## orthorhombic thallium formate (TlHCO2) (Pnna, No. 52)
r2SCAN meta-GGA results
volume: 15.6 Å³ per atom

## Cs2KRhCl6 (Fm-3m)
GGA-PBEsol results
elastic constant C44: 6.04 GPa
Poisson's ratio (Hill average): 0.294
longitudinal speed of sound in a polycrystal: 3.140 km/s
transverse speed of sound in a polycrystal: 1.695 km/s
elastic Debye temperature: 183.1 K

## CoSc7I12 (R-3)
r2SCAN+rVV10 shifted to the HSE06 gap results
refractive index at long wavelengths: 2.77
electronic permittivity: 7.69
refractive index at 589 nm: 2.35
birefringence at long wavelengths: 0.445
birefringence at 589 nm: 0.503
onset of direct absorption at 1 per μm: 0.81 eV

## triclinic Fe3TiV2(PO4)6 (P1, No. 1)
r2SCAN+U results
hole mass (at 4° from a): 21 m_e
hole mass (at 11° from [01−1]): 42 m_e

## orthorhombic TiGe (Immm, No. 71)
r2SCAN meta-GGA results
remark: without LO-TO splitting
highest zone-center phonon: 297 cm⁻¹

## ZrAu (P4/mmm)
r2SCAN meta-GGA results
states at Fermi level with spin-orbit coupling: 0.84 per eV per atom

## LaTiTeO6 (P312)
r2SCAN meta-GGA results
electrons per atom (filled shells, Te 5s): 1.1
band centre from the Fermi level (filled shells, Te 5s): -10.29 eV
electrons per atom (filled shells, Te 5p): 1.4
band centre from the Fermi level (filled shells, Te 5p): -7.60 eV
electrons per atom (filled shells, O 2p): 4.9
band centre from the Fermi level (filled shells, O 2p): -4.82 eV

## C10H18O4 (P21/c)
r2SCAN+rVV10 results
energy above hull: 78 meV/atom
cohesive energy: 4.50 eV/atom
density: 1.34 g/cm³

## orthorhombic SrBiO2Br (Pnma, No. 62)
HSE06+D3 results
theoretical least direct gap: 4.44 eV
density: 6.76 g/cm³
energy above competing phases: 20 meV/atom

## MgZnSi2O6 (C2/c), (001) surface, 9.9 Å film
rigid-ion Morse (force field) results
surface energy: 1.62 J/m²

## hexagonal LuTaN2 (P63/mmc, No. 194)
PET-OMAD-S (machine-learned potential) results
elastic constant C44: 186.3 GPa
Poisson's ratio (Hill average): 0.210
longitudinal speed of sound in a polycrystal: 5.772 km/s
transverse speed of sound in a polycrystal: 3.498 km/s
elastic Debye temperature: 513.6 K

## Sr2InGeS5 (Cmc21)
r2SCAN meta-GGA results
mean Bader charge (Sr): 1.57 e
mean Bader charge (In): 1.37 e
mean Bader charge (Ge): 1.13 e
mean Bader charge (S): -1.13 e